Simulation summary

DFT (PBEsol) run on AuRb₂I (#123) finished: cell volume (4 atoms) = 148.6 Å³, volume per atom = 37.16 Å³
r2SCAN meta-GGA run on NbHfN (#129) finished: unit-cell volume (6 atoms) = 84.30 Å³
PET-OMat-S+D3(BJ) (machine-learned potential) run on stibnite Sb₂S₃ finished: volume of the conventional unit cell (Z = 4) = 467.5 Å³
r2SCAN meta-GGA run on Au₉Pd₂Li (#164) finished: volume of the conventional unit cell = 200.5 Å³, number of atoms in the cell = 12
rev-vdW-DF2 run on YIn₂ScN₄ (#160) finished: unit cell volume (hexagonal axes, Z = 3) = 308.9 Å³
r2SCAN+SOC run on Cu₄CaAs₂ (#166) finished: cell volume (hexagonal axes) = 333.1 Å³, number of atoms in the cell = 21
MS0 run on ThSF₂ (#59) finished: unit cell volume (Z = 2) = 129.2 Å³
r2SCAN meta-GGA run on ordered In₀.₅Ga₀.₅S (#140) finished: unit-cell volume = 375.7 Å³, number of atoms in the cell = 16
PET-MAD-S 1.6+D3(BJ) (machine-learned potential) run on Ba₄SiCl₄ (#12) finished: unit cell volume = 707.5 Å³, number of formula units Z = 2, volume per atom = 39.31 Å³
r2SCAN meta-GGA run on Al₃InZn₂O₈ (#166) finished: unit cell volume (hexagonal axes, 42 atoms) = 429.2 Å³
PET-OMat-S (machine-learned potential) run on AgCo₃ (#47) finished: unit cell volume = 50.94 Å³, number of formula units Z = 1, volume per atom = 12.73 Å³
r2SCAN meta-GGA run on InPt₆Mn (#123) finished: unit cell volume = 124.6 Å³, number of formula units Z = 1